First-principles data

O7Sn2Ta2 (#227) was studied in RPBE, where its unit-cell volume (Z = 8) equals 1260 Å³.

Br8Cu2HfTl (#2) was studied in r2SCAN+rVV10, where its unit-cell volume equals 356.4 Å³ and its number of atoms in the cell equals 12.

Within PBEsol, Ta3Al5 (Pmmm) is found to have a unit-cell volume (Z = 1) of 128.0 Å³.

Within HSE06, LaIr3B2 (P6/mmm) (remark: doubtful: it relaxed to a cell whose proportions differ from the given one's by over 8%) is found to have a unit-cell volume of 81.85 Å³, a number of formula units Z of 1 and a volume per atom of 13.64 Å³.

cubic potassium bismuthide (#225) was studied in PET-MAD-S 1.6 (machine-learned potential), where its unit-cell volume (16 atoms) equals 631.6 Å³.

Co5GaSc2Si2 (#127) was studied in r²SCAN, where its unit-cell volume equals 263.0 Å³ and its number of formula units Z equals 2.

Within EAM (force field), AlFe2Ti (#225) is found to have a unit-cell volume (Z = 4) of 221.4 Å³.

Ga4Sb3As (P3m1) was studied in r²SCAN, where its unit-cell volume equals 218.5 Å³, its number of formula units Z equals 1 and its volume per atom equals 27.31 Å³.

CdI2-type germanium diiodide (#164) was studied in revPBE (remark: it relaxed far from the starting structure), where its unit-cell volume equals 158.7 Å³, its number of formula units Z equals 1 and its volume per atom equals 52.89 Å³.

δ′-niobium nitride was studied in PET-MAD-S 1.6 (machine-learned potential), where its unit-cell volume equals 42.87 Å³ and its number of formula units Z equals 2.

RbZn2Cl5 (C2) was studied in PET-MAD-S 1.6 (machine-learned potential), where its unit-cell volume (16 atoms) equals 447.2 Å³.

Within BEEF-vdW, PtS6TiV (#8) is found to have a unit-cell volume (18 atoms) of 373.2 Å³ and a volume per atom of 20.73 Å³.